First-principles data

We ran r²SCAN on La₈AuZn₂ (C2/m) and found that its Fermi-level density of states g(EF) in the presence of SOC is 0.86 per eV per atom.

We ran r²SCAN+rVV10 on Ag₂CuUCl₈ (P2/m) and found that its Fermi-level density of states g(EF) in the presence of SOC is 0.29 per eV per atom.

We ran r²SCAN on SrPtGa2Ge (Imm2) and found that its Fermi-level density of states g(EF) in the presence of SOC is 0.34 per eV per atom.

When Na2NpI8 (C2/m) is calculated with r²SCAN+rVV10, the Fermi-level density of states g(EF) in the presence of SOC is 0.50 per eV per atom.

We ran r²SCAN on MnPd₇Bi₂As₂ (I4/mmm) and found that its Fermi-level density of states g(EF) in the presence of SOC is 0.41 per eV per atom.

We ran r²SCAN on LaRhSn₃ (P2/m) and found that its Fermi-level density of states g(EF) in the presence of SOC is 0.48 per eV per atom.

We ran r²SCAN+rVV10 on La3Sb2Se (P-3m1) and found that its Fermi-level density of states g(EF) in the presence of SOC is 0.34 per eV per atom.

We ran r²SCAN on FeIr₅ (Cm) and found that its Fermi-level density of states g(EF) in the presence of SOC is 0.91 per eV per atom and its E_coh with spin-orbit coupling is 6.13 eV/atom.